First-principles data

La2CrO6 in I-42m by DFT-r2SCAN -> net moment 0.00 μB/atom
PbFCl-type calcium hydride bromide, free-standing 2D crystal, 2 layers by DFT (LDA) -> cleavage energy 0.21 J/m2
Ge2Li in Cmcm, orthorhombic by DFT-r2SCAN -> width of the hyperbolic range of photon energy 0.00 eV, chroma C* 1, lightness L* 86, redness a* 0.00, yellowness b* -1, least plasma energy over polarisations 4.99 eV
Mo3Ru2Al in P4/mmm, on the lattice of Ta3Ru2Al by DFT-r2SCAN -> resistivity times mean free path, ρλ (along c) 40.64 10⁻¹⁶ Ω m²